Simulation summary

According to DFT (r2SCAN), LaYCo [P21/m] has a unit cell volume (6 atoms) of 159.2 Å³ and a volume per atom of 26.53 Å³.